DFT results

crystal	space group	method	distance to the next valence band [eV]
lithium calcium hafnium chloride Li2CaHfCl8	P-1, triclinic	r2SCAN+rVV10	0.05
cesium mercury palladium chloride Cs2HgPdCl6	I4/mmm, tetragonal	r2SCAN+rVV10	0.53
AuI3	P-1	r2SCAN+rVV10	0.23
Cd3ZnO4	Cmmm	r²SCAN	0.06
As2HfO7	P2_1/c, monoclinic	r²SCAN	0.00
barium cerium fluoride Ba2CeF8	C2/m, monoclinic	r²SCAN	0.00
Tl2PrNdS4	P2/m	r2SCAN+rVV10	0.59
Br2Ca2Cl5Rb3	I4/mmm, tetragonal	r2SCAN+rVV10	0.00
C11H10O2	P-1	r2SCAN+rVV10	0.25
zinc indium gallium oxide Zn3InGaO6	Cm, monoclinic	r²SCAN	0.01
sodium scandium aluminum oxide Na3Sc2AlO6	C2/m, monoclinic	r²SCAN	0.00
GeO8WY2	I-4, tetragonal	r²SCAN	0.00
magnesium hafnium molybdenum oxide MgHfMoO6	P4_2nm, tetragonal	r²SCAN	0.24
CsGeS3Sc	P2_1/m, monoclinic	r2SCAN+rVV10	0.89
rubidium dysprosium molybdenum oxide RbDyMo2O8	P-3m1, trigonal	r²SCAN	0.00
ClHRa	P4/nmm, tetragonal	r2SCAN+rVV10	0.03